Computed values

Compound; Space group; Method; Result
TaW2Al; Immm; PET-OMAD-S (machine-learned potential); unit-cell volume (8 atoms) 127.0 Å³
BaSr₅Mg₄; P4/mmm; DFT-r2SCAN; unit-cell volume (10 atoms) 419.3 Å³
PdCu₄Zn₅; P4/mmm; DFT-PBEsol; "unit-cell volume 125.9 Å³; number of formula units Z 1"
SrZnGaAl₂; Imm2; DFT-r2SCAN; "unit-cell volume (10 atoms) 208.9 Å³; volume per atom 20.89 Å³"
MgIrO₄; P2/c; DFT-r2SCAN; unit-cell volume (12 atoms) 129.7 Å³
LaCuCdAs2; P3m1; vdW-DF2; "unit-cell volume (5 atoms) 132.4 Å³; volume per atom 26.48 Å³"
Ba₃LiMg₄; P4/mmm; DFT-r2SCAN; unit-cell volume (Z = 1) 292.5 Å³
In7As5Sb2; R3m; DFT-PBEsol; "unit-cell volume (hexagonal axes) 1262 Å³; number of formula units Z 3"
Mn5Rh; P-62m; DFT-PBEsol; "unit-cell volume 65.19 Å³; number of atoms in the cell 6"
C₁₂H₃₈CuO₁₄S₈; P-1; r²SCAN+rVV10; "unit-cell volume 695.7 Å³; number of atoms in the cell 73"
Y₂Mn₂Ni; Cmce; DFT-r2SCAN; "unit-cell volume 414.0 Å³; number of formula units Z 4"
CuMn2Te4; Fd-3m; r²SCAN+rVV10; "unit-cell volume 1418 Å³; number of atoms in the cell 56"
Ti₅ON₄; C2/m; DFT-r2SCAN; unit-cell volume (Z = 2) 191.2 Å³
Th3OsTe2; C2/m; r²SCAN+rVV10; "unit-cell volume 739.0 Å³; number of formula units Z 4; volume per atom 30.79 Å³"
BaLaAgTe₃; Pnma; r²SCAN+rVV10; unit-cell volume (Z = 4) 819.8 Å³
Sn₂Pb₃Se₆; C2; HSE03; unit-cell volume (Z = 2) 670.4 Å³
Ta₈Cr; I4/mmm; DFT-HSE06; "unit-cell volume 313.2 Å³; number of formula units Z 2"
W₂Si₃O₁₂; P321; DFT-r2SCAN; unit-cell volume (34 atoms) 500.5 Å³
MgHg₄STe₄; Imm2; DFT-PBEsol; unit-cell volume (20 atoms) 641.2 Å³
H₆MnO₃F₃; R3m; PET-OMat-S (machine-learned potential); unit-cell volume (hexagonal axes, 39 atoms) 415.0 Å³
Pd₆In₃Ti₂Ga; Cmmm; HSE12s; "unit-cell volume 391.8 Å³; number of formula units Z 2"
B₅P₂AsBiSb; P1; optB86b-vdW; "unit-cell volume 148.4 Å³; number of atoms in the cell 10; volume per atom 14.84 Å³"
WAlO₄; Cmmm; DFT-r2SCAN; "unit-cell volume (Z = 2) 119.2 Å³; volume per atom 9.934 Å³"
Ga₂AlB₃; Immm; DFT-r2SCAN; unit-cell volume (48 atoms) 694.6 Å³